{"compound": "Co6Ga5Ge", "space_group": "Cmmm", "method": "PET-OMat-S (machine-learned potential)", "cell volume [Å³]": 288.9, "number of formula units Z": 2}
{"compound": "AlAu₃Sr₄", "space_group": "No. 25", "method": "DFT-r2SCAN", "cell volume [Å³]": 243.5, "number of formula units Z": 1}